Crystal & Space group & Functional & Result \\
\hline
AgCu$_4$Al$_2$ & I4/mmm, #139 & PBEsol & conventional cell volume 180.6 Å³; number of atoms in the cell 14 \\
Sr$_2$NiCu$_3$Si$_2$ & P3m1, #156 & r²SCAN+rVV10 & conventional cell volume (8 atoms) 151.8 Å³ \\
TiNi$_2$Si$_2$ & I4/mmm, #139 & PET-OMat-S (machine-learned potential) & conventional cell volume (10 atoms) 129.3 Å³; volume per atom 12.93 Å³ \\
HfTiCH2 & P3m1 & r2SCAN & conventional cell volume (Z = 1) 46.35 Å³ \\
Cu$_3$BiTe$_4$ & Fmm2, #42 & r2SCAN & conventional cell volume 916.5 Å³; number of formula units Z 4 \\
InCdAs2 & P2/m & PET-OMat-S (machine-learned potential) & conventional cell volume (4 atoms) 102.2 Å³ \\
Ni$_2$PdF$_6$ & P4$_2$/mnm, #136 & r2SCAN & conventional cell volume (18 atoms) 215.8 Å³ \\
NiB & Pm-3m & PBEsol & conventional cell volume (2 atoms) 15.48 Å³; volume per atom 7.738 Å³ \\
GaHf$_2$TaO$_8$ & I$\bar{4}$2m, #121 & PBEsol & conventional cell volume 251.8 Å³; number of atoms in the cell 24 \\
MgRh3(SO4)6 & R3 & r2SCAN & conventional cell volume (hexagonal axes, 102 atoms) 1272 Å³; volume per atom 12.47 Å³ \\
CeCoNiP$_2$ & P4/nmm, #129 & PBEsol & conventional cell volume (10 atoms) 140.6 Å³ \\
Ti$_5$Ta$_2$Al$_2$ & C2/m, #12 & r2SCAN & conventional cell volume (18 atoms) 306.5 Å³; volume per atom 17.03 Å³ \\
Au$_3$Cu & I4/mmm, #139 & HSE06 & conventional cell volume (8 atoms) 130.5 Å³; volume per atom 16.32 Å³ \\
hcp niobium & P6$_3$/mmc, #194 & PBEsol & conventional cell volume 35.94 Å³; number of atoms in the cell 2 \\
Pd$_3$AgHg$_3$ & C2/m, #12 & PET-MAD-S 1.6 (machine-learned potential) & conventional cell volume (28 atoms) 492.4 Å³ \\
delafossite CuGaO2 & R-3m & r2SCAN & conventional cell volume (hexagonal axes) 130.6 Å³; number of formula units Z 3; volume per atom 10.89 Å³ \\
stannous sulfate & Pnma, #62 & r2SCAN & conventional cell volume (Z = 4) 357.6 Å³ \\
Sr3P2O & R-3c & r2SCAN & conventional cell volume (hexagonal axes) 858.6 Å³; number of formula units Z 6; volume per atom 23.85 Å³ \\
HgCdSeTe & Pm, #6 & PET-OMat-S (machine-learned potential) & conventional cell volume 267.6 Å³; number of formula units Z 2; volume per atom 33.45 Å³ \\
half-Heusler HfCoSb & - & r²SCAN+D4 & conventional cell volume (12 atoms) 217.6 Å³ \\
2H-indium arsenide & - & PBEsol & conventional cell volume (Z = 2) 115.2 Å³ \\
BaSbO$_3$ & C2/m, #12 & LDA & conventional cell volume (Z = 4) 300.3 Å³ \\
C$_{10}$H$_8$BrN$_3$O$_2$ & P2$_1$/m, #11 & rVV10 & conventional cell volume 505.0 Å³; number of atoms in the cell 48 \\
La$_2$SnSe & P4/mmm, #123 & r2SCAN & conventional cell volume 129.6 Å³; number of atoms in the cell 4 \\